With DFT (r2SCAN), we obtain for Mn10Sn3Ge3 in P-62m, #189 a density of 7.27 g/cm³, an energy above competing phases of 100 meV/atom, a cohesive energy of 3.39 eV/atom and a states at Fermi level of 0.58 per eV per atom.

With DFT (r2SCAN), we obtain for stannite Cu2ZnSiTe4 in I-42m a density of 5.71 g/cm³, an energy above competing phases of 12 meV/atom and a cohesive energy of 3.11 eV/atom. In the lab, Cu2ZnSiTe4 (I-42m) shows a density of 5.77 g/cm³ (stannite, 300 K, X-ray).

Calculations on θ-Fe3C with DFT (r2SCAN) yield a density of 7.75 g/cm³, an energy above competing phases of 157 meV/atom, a cohesive energy of 5.25 eV/atom and a states at Fermi level of 0.59 per eV per atom. When it is measured, the density is 7.675 g/cm³ (cementite, X-ray density, X-ray diffraction).

Calculations on TaFePd6 in P4/mmm, #123 with DFT (r2SCAN) yield a density of 12.28 g/cm³, an energy above competing phases of -15 meV/atom, a cohesive energy of 5.00 eV/atom and a states at Fermi level of 0.35 per eV per atom.

With DFT (r2SCAN), we obtain for glaserite K3Na(SO4)2 a density of 2.73 g/cm³, an energy above competing phases of -4 meV/atom and a cohesive energy of 4.34 eV/atom. Experiment gives it a density of 2.71 g/cm³ (glaserite).

With DFT (r2SCAN), we obtain for TlMn2S4 in P2/m, #10 a density of 4.63 g/cm³, an energy above competing phases of 3 meV/atom, a cohesive energy of 3.65 eV/atom and a states at Fermi level of 0.41 per eV per atom.

Calculations on Ta4Nb4Ru in I4/mmm, #139 with DFT (r2SCAN) yield a density of 12.71 g/cm³, an energy above competing phases of -7 meV/atom, a cohesive energy of 7.22 eV/atom and a states at Fermi level of 1.00 per eV per atom.

With DFT (r2SCAN), we obtain for Cs in P63/mmc, #194 a density of 1.77 g/cm³. In experiments on Cs (bcc, Im-3m), the density is 1.87 g/cm³ (298 K).

With DFT (r2SCAN), we obtain for MgLiN in P42/mmc a density of 2.189 g/cm³, a mean distance to the nearest neighbour of 1.934 Å, a lattice constant a of 3.565 Å, a lattice constant c of 5.402 Å and a mean distance from the Li site to its first shell of neighbours of 1.783 Å. When MgLiN (antifluorite type) is measured, the density is 2.41 g/cm³.

Calculations on antimony-selenium glass (15 at.% Sb and 85 at.% Se) with r2SCAN+rVV10 yield a density of 4.580 g/cm³, a Young's modulus of 13.530 GPa and a mean bond length of 2.482 Å.

With r2SCAN+rVV10, we obtain for BaWC2 in P21/c, #14 a density of 8.35 g/cm³, an energy above competing phases of 68 meV/atom, a cohesive energy of 6.61 eV/atom and a states at Fermi level of 0.14 per eV per atom.

Calculations on HfSn3Se8 in P-3m1, #164 with r2SCAN+D3(BJ) yield a density of 6.163 g/cm³, a mean distance to the nearest neighbour of 2.693 Å, a lattice constant a of 7.629 Å, a lattice constant c of 6.234 Å, a mean distance from Sn to its 6 nearest neighbours of 2.713 Å and a mean distance from Hf to its 6 nearest neighbours of 2.691 Å.

Calculations on LaCmAu2 in C2/m, #12 with DFT (r2SCAN) yield a density of 12.26 g/cm³, an energy above competing phases of 9 meV/atom, a cohesive energy of 4.49 eV/atom and a states at Fermi level of 0.59 per eV per atom.

Calculations on Hf16.2Sc16.2Y4.4O63.2 glass with r2SCAN+rVV10 (remark: a learned potential made the glass) yield a density of 6.69 g/cm³.

With r2SCAN+U, we obtain for Tl2TiO3 in Pnma a density of 7.47 g/cm³ and an energy above competing phases of 37 meV/atom.

With DFT (PBEsol), we obtain for Ag2PdSn in Amm2, #38 a density of 10.29 g/cm³, a mean distance to the nearest neighbour of 2.709 Å, a lattice constant a of 4.302 Å, a lattice constant b of 2.948 Å, a lattice constant c of 11.22 Å and a mean distance from the Pd site to its 7 nearest neighbours of 2.891 Å.

Calculations on LiSr8 in I4/mmm, #139 with DFT (r2SCAN) yield a density of 2.49 g/cm³ and a cohesive energy of 1.73 eV/atom.

Calculations on HgZn3Te4 in Pmn21, #31 with r2SCAN+rVV10 yield a density of 6.36 g/cm³, an energy above competing phases of 9 meV/atom and a cohesive energy of 2.41 eV/atom.

With DFT (r2SCAN), we obtain for LaRhGa6 in P4/mmm, #123 a density of 7.326 g/cm³, a mean distance to the nearest neighbour of 2.603 Å, a lattice constant a of 4.310 Å, a lattice constant c of 8.056 Å and a mean distance from the Rh site to its 8 nearest neighbours of 2.538 Å.

With DFT (r2SCAN), we obtain for YHf4N6 in C2/m, #12 a density of 10.33 g/cm³, an energy above competing phases of 125 meV/atom, a cohesive energy of 7.18 eV/atom and a states at Fermi level of 0.16 per eV per atom.

Calculations on Rb2Li2Mg3H3F7 in Immm, #71 with r2SCAN+rVV10 yield a density of 3.28 g/cm³, an energy above competing phases of 31 meV/atom and a cohesive energy of 3.96 eV/atom.

With r2SCAN+rVV10, we obtain for PrSnGe in Cmcm a density of 7.08 g/cm³, an energy above competing phases of 5 meV/atom and a states at Fermi level of 0.43 per eV per atom.

With DFT (r2SCAN), we obtain for LiCuH2 in R-3m a density of 3.40 g/cm³, an energy above competing phases of 103 meV/atom and a cohesive energy of 2.67 eV/atom.

Calculations on Sr3LaZnRuO8 in Amm2, #38 with DFT (r2SCAN) yield a density of 5.97 g/cm³.

Calculations on Pb4SF6 in R-3m, #166 with r2SCAN+rVV10 yield a density of 7.85 g/cm³, an energy above competing phases of 27 meV/atom and a cohesive energy of 4.11 eV/atom.

With DFT (PBEsol), we obtain for Tm4BS3 in R-3m, #166 a density of 8.57 g/cm³, an energy above competing phases of 121 meV/atom and a states at Fermi level of 0.54 per eV per atom.

Calculations on SrLaCuN2 in P-3m1, #164 with DFT (r2SCAN) yield a density of 5.06 g/cm³, an energy above competing phases of 105 meV/atom and a cohesive energy of 4.68 eV/atom.

Calculations on TaBeB in C2/m, #12 with DFT (r2SCAN) yield a density of 11.25 g/cm³, an energy above competing phases of 33 meV/atom, a cohesive energy of 6.68 eV/atom and a states at Fermi level of 0.07 per eV per atom.

With r2SCAN+rVV10, we obtain for zinc blende SnGe a density of 5.59 g/cm³, an energy above competing phases of 29 meV/atom, a cohesive energy of 3.73 eV/atom and a states at Fermi level of 0.00 per eV per atom.

With r2SCAN+U, we obtain for Sr16Cu7WO28 in P1 a density of 5.51 g/cm³ and an energy above competing phases of 52 meV/atom.

Calculations on Ga2Te2ClBr in P1, #1 (atomic ordering with P1 symmetry) with r2SCAN+D3(BJ) yield a density of 4.400 g/cm³, a mean distance to the nearest neighbour of 2.369 Å, a lattice constant a of 9.673 Å, a lattice constant b of 9.718 Å and a lattice constant c of 10.29 Å.

With DFT (PBEsol), we obtain for Ti3Ge in P63/mmc, #194 a density of 5.79 g/cm³, an energy above competing phases of 49 meV/atom and a states at Fermi level of 0.89 per eV per atom.